Task: estimate the r2SCAN+rVV10 result for C17H17N3O2 in Pc.
Answer: mean electron effective mass 4.20 electron masses

Q: What does HSE give for manganese substituting for copper in CuNiSc in I4mm (1/9 substitution) (remark: doubtful: the cells may be in different spin or electronic states, so their differences needn't come from the stated change)?
A: The density of states within about 0.4 eV of the Fermi level is 0.340 states/eV per atom.

Q: What does r²SCAN give for GaAu8 in Immm?
A: The bulk modulus is 146 GPa.

Task: estimate the r²SCAN result for Al2Pt9Cr in P4/mmm.
Answer: states at the Fermi level per eV per atom of its element (Cr 3d) 2.11, states at the Fermi level per eV per atom of its element (Pt 5d) 0.89 and states at the Fermi level per eV per atom of its element (Al 3p) 0.11

Task: estimate the r²SCAN result for PtSbSe in P2_13.
Answer: reflectance (450 nm) 46 %, reflectance (550 nm) 45 %, reflectance (633 nm) 39 % and reflectance (650 nm) 38 %

Task: estimate the r2SCAN+rVV10 result for perovskite GdScO3(100) covered by cubic SiGe(110).
Answer: work of separation 1.90 J/m², shortest distance across 1.71 Å and interface dipole 1.83 eV

Q: What does r2SCAN+rVV10 give for CuC10N2H8Br4 in P-1?
A: The field gradient Vzz (N) is -5.21 ×10²¹ V/m², the field gradient's asymmetry (N) is 0.18, the quadrupole coupling size (N) is 2.58 MHz, the highest NQR line (N) is 2.05 MHz, the field gradient Vzz (Cu) is -4.13 ×10²¹ V/m² and the field gradient's asymmetry (Cu) is 0.31.

Q: What does r2SCAN+rVV10 give for Rb2YCl5 in Pnma?
A: The energy above hull is 0.0 meV/atom, the cohesive energy is 4.15 eV/atom and the density is 3.22 g/cm³.

Task: estimate the HSE result for In3GaSe3 in Pnnm.
Answer: computed least direct gap 0.88 eV and computed band gap with spin-orbit coupling 0.86 eV

Task: estimate the r²SCAN result for GdBiO3 in R-3 (at 300 K).
Answer: cubic forces at classical thermal displacements percent of harmonic 16, four phonon percent of heat carrying phonons scattering 10 and tunnelling percent of conductivity 15

Q: What does r2SCAN with HSE06 band edges give for V vacancy in BaZn3V2O8(OH)2 in R-3m (remark: By its imaginary polar vibration the perfect crystal would distort at 0 K, and these numbers are for the undistorted form)?
A: The transition level above valence band (+2/+1) is 1.85 eV and the transition level below conduction band (+2/+1) is 2.81 eV.

Task: estimate the r2SCAN+rVV10 result for a (211) slab of hawleyite (CdS).
Answer: surface energy 0.75 J/m²